Computed values

Ga₄GeS₄ [Pa3̄] | r2SCAN meta-GGA | magnetization M 0.0 Bohr magnetons per atom
Fe2Pt5Ni3 [C2/m] | MACE-MPA-0 (machine-learned potential) | E_f -0.1 eV/atom
ZrTiTa₂Sn₂Te₁₂ [P1] | MACE-MPA-0 (machine-learned potential) (remark: doubtful: it includes the strain energy of another functional's geometry) | E_f -0.4 eV/atom
MgSO4 [Cmcm], Mg vacancy | r2SCAN with HSE06 band edges (remark: further charges may be stable) | zero-phonon line energy E_ZPL for capture of an electron by the defect with charge -1 4.99 eV | lattice reorganization energy λ (e⁻ capture, initial q = -1) 1.61 eV | average phonon energy ⟨ħω⟩ for electron trapping at a defect of charge -1 107 meV | lower bound on the Huang–Rhys factor S for electron capture in charge state -1 15.0 | classical CC-diagram barrier to nonradiative electron trapping by a defect of charge -1 1.77 eV | vertical emission energy for radiative electron capture by the -1 state 3.38 eV
Ag₂SiSe₃ [Cmc2₁] | r2SCAN+rVV10 | energy separation ΔE to the next valence band 0.20 eV
Sc₂RuZn₂(101) slab [I4/mmm], 12.6 Å film | HSE06 hybrid DFT (remark: doubtful: it includes the strain energy of another functional's geometry) | surface energy γ 1.8 J m-2
AgZn₅Ga₄ [R3̄m] | r2SCAN meta-GGA | G 21.2 GPa | E-modulus 58.2 GPa | Poisson's ratio (μ) 0.37 | density 7.41 g/cm^3 | B 74.8 GPa | Ranganathan–Ostoja-Starzewski anisotropy index 5.1
Nb2CoIr9 [P4/mmm] | r2SCAN meta-GGA | maximum spin moment within an atomic sphere 2.24 Bohr magnetons
double perovskite NaLa₂OsO₆, at 600 K | r2SCAN meta-GGA | κph ∥ a 1.8 W m-1 K-1 | lattice thermal conductivity κl in the b direction 1.6 W m-1 K-1 | κ_lat (c axis) 1.8 W m-1 K-1
TiVS₂ [Pmma] | r2SCAN meta-GGA | ωp 1.64 eV | rms Fermi velocity ⟨v_F²⟩^(1/2) 2.21 ×10⁵ m/s | ρλ 44.6 ×10⁻¹⁶ Ω m² | minimum plasma frequency 1.48 eV | Drude plasma energy (maximum over directions) 1.77 eV | figure of merit ρλ along the optimal transport axis 39.2 ×10⁻¹⁶ Ω m²
Sc₂VAsO₈ [I4̄], -1% uniaxial strain along [001] | DFT-LDA (remark: doubtful) | direction-averaged hole mass mh (harmonic mean) 2.510 m_0
Ba2GeNAs [P21/m], (010) surface, 6.3 Å film | HSE06 hybrid DFT | surface electron affinity (EA) 2.3 eV
NbV₅Mo₂ [I4/mmm], point defect Va(V)× (next to 8 V), 32-atom cell, from the pure elements | r2SCAN+SOC | E_form 3.1 eV
Cs3TaS4 [Pnma] | r2SCAN+rVV10 shifted to the HSE06 gap | long-wavelength index of refraction 1.99 | ε_inf 3.96 | optical constant n at 589 nm 2.07 | long-wavelength birefringence 0.012 | 589 nm birefringence 0.014 | Abbe value 16
Cd₂GeSiP₄ [I4̄], conduction-band electrons | r2SCAN+SOC | S at carrier concentration 1e+18 cm⁻³ and T = 600 K -600 μV K⁻¹ | S at carrier concentration 1e+19 cm⁻³ and T = 600 K -404 μV K⁻¹ | S at carrier concentration 1e+20 cm⁻³ and T = 600 K -225 μV K⁻¹ | S at carrier concentration 1e+21 cm⁻³ and T = 600 K -84 μV K⁻¹
Sr₅Bi₃O [I4/mcm] | r2SCAN+rVV10 | E_f -1.6 eV/atom
Ag3Cu [Pmmn] | DFT (PBEsol) | bulk modulus B 126 GPa
Sr(ClO3)2 [Fdd2], electrons | HSE06+SOC | S at carrier concentration 1e+18 cm⁻³ and T = 300 K -646 μV K⁻¹ | S at carrier concentration 1e+19 cm⁻³ and T = 300 K -448 μV K⁻¹ | S at carrier concentration 1e+20 cm⁻³ and T = 300 K -256 μV K⁻¹ | S at carrier concentration 1e+21 cm⁻³ and T = 300 K -96 μV K⁻¹
K4CuMg3F12 [Im-3m] | r2SCAN meta-GGA | convex hull distance ΔE_hull 14 meV per atom | cohesive energy (E_coh) 4.41 eV/atom | density 3.39 g/cm^3
Gd₅Mg₃ [P4/mmm] | r2SCAN meta-GGA | number of electrons outside the atoms per formula unit 0.06
CrNi₂Ru [Pmmn] | r2SCAN meta-GGA | G 95.7 GPa | E-modulus 248 GPa | Poisson's ratio (μ) 0.30 | density 9.54 g/cm^3 | B 202 GPa | Ranganathan–Ostoja-Starzewski anisotropy index 0.19
CuMg₂Se₃ [P6₃/mcm] | r2SCAN meta-GGA | G 21.8 GPa | E-modulus 58.5 GPa | Poisson's ratio (μ) 0.34 | density 4.55 g/cm^3 | B 61.5 GPa | Ranganathan–Ostoja-Starzewski anisotropy index 0.46
PdPt6B3 [P1] | r2SCAN meta-GGA | ρλ along the worst axis 24.1 ×10⁻¹⁶ Ω m²
MoAu₅ [Cmmm], on the lattice of MoRh5 | DFT (PBEsol) | density of states within about 0.2 eV of the Fermi energy 0.936 states/eV per atom | spin polarization ratio near the Fermi energy 2.33 % | polycrystalline shear modulus in the Voigt-Reuss-Hill approximation 67.49 GPa | VRH Young's modulus 193.7 GPa | largest single-site spin moment (m_max) 0.526 Bohr magnetons | Hill-averaged Poisson ratio 0.435
BaAg2SbCl8 [P-1] | r2SCAN+rVV10 | Ag 4d partial density of states at the Fermi level per eV per Ag atom 0.35 | Ba 5d partial density of states at the Fermi level per eV per Ba atom 0.034 | Sb 5s partial density of states at the Fermi level per eV per Sb atom 0.52 | Sb 5p partial density of states at the Fermi level per eV per Sb atom 0.020 | Cl 3p partial density of states at the Fermi level per eV per Cl atom 0.25
C₂H₁₀Br₂N₄OS₂ [P2/c] | r2SCAN+rVV10 | E_f -0.4 eV/atom
C₂₂H₁₀Cl₆ [P1̄] | r2SCAN+rVV10 | average QTAIM atomic volume of C 9.9 Å^3 | average QTAIM atomic volume of H 6.8 Å^3 | average QTAIM atomic volume of Cl 28.3 Å^3
HfFe₅ [F4̄3m], +1% biaxial strain in the (001) plane | r2SCAN meta-GGA | magnetization M 2.0 Bohr magnetons per atom
amorphous Ho0.9Zr0.1O1.13N0.28 on GaN | dielectric-dependent PBE0 (remark: a learned potential made the glass; 4f levels left out) | calculated energy gap of the insulator 4.031 eV
Hf₄ZnIn₃ [I4/mmm] | BEEF-vdW | mean atomic volume 21 Å³ per atom
YbHCl [P4/nmm] | HSE06 hybrid DFT | calculated smallest direct gap 2.63 eV | calculated fundamental gap including spin–orbit effects 1.98 eV | calculated smallest same-k valence-to-conduction gap with SOC 2.03 eV
SrPdAgGe₂(101) slab [I4̄m2], terminated by a half layer of Sr, with Pd beneath and, on the other side, terminated by a half layer of Sr, with Ag beneath | r2SCAN meta-GGA | mean E_surf 0.94 J m-2 | mean direction-averaged surface stress (tensile positive) 0.8 N/m